r²SCAN+U gives Cr2Si2O7 (space group C2/m) an elastic constant (C46) of 17.6 GPa.